Simulation summary

Q: What does r2SCAN give for Sr3HoRhO6 (R-3c) (at 600 K)?
A: The a-axis lattice thermal conductivity is 2.3 W m⁻¹ K⁻¹, the κph ∥ b is 2.3 W m⁻¹ K⁻¹ and the lattice thermal conductivity along the c axis is 3.9 W m⁻¹ K⁻¹.